DFT results

CaCdCo4O8 (space group F-43m) by DFT-PBE → unit-cell volume (56 atoms) 607.3 Å³, volume per atom 10.84 Å³
Zr2Sn (space group I4/mcm) by DFT-r2SCAN → unit-cell volume (Z = 4) 274.9 Å³
Sr2Ni4InAs3 (space group P-4m2) by DFT-r2SCAN → unit-cell volume (10 atoms) 178.5 Å³
TiSnPtSe6 (space group P3m1) by HSE06+D3(BJ) → unit-cell volume (Z = 1) 195.4 Å³
NbPt2Al3 (space group P4/mmm) by PET-OMat-S (machine-learned potential) → unit-cell volume (6 atoms) 92.57 Å³
ScZn2Si2 (space group C2/m) by DFT-r2SCAN → unit-cell volume 168.2 Å³, number of atoms in the cell 10
ZnAlON (space group Pca21) by HSEsol → unit-cell volume (16 atoms) 173.0 Å³, volume per atom 10.81 Å³
Re2HgGa (space group P4/mmm) by DFT-r2SCAN → unit-cell volume 64.32 Å³, number of atoms in the cell 4
hafnium oxysulfide (space group P213) by DFT-PBEsol → unit-cell volume 180.7 Å³, number of atoms in the cell 12, volume per atom 15.05 Å³
Ta2Co (space group I4/mcm) by DFT-PBEsol → unit-cell volume (12 atoms) 180.7 Å³
InAlBi2 (space group Pmmm) by PET-OMAD-S (machine-learned potential) → unit-cell volume (4 atoms) 108.4 Å³
stannous selenide (space group Pnma) by HSE06+D3 → unit-cell volume 201.7 Å³, number of atoms in the cell 8, volume per atom 25.21 Å³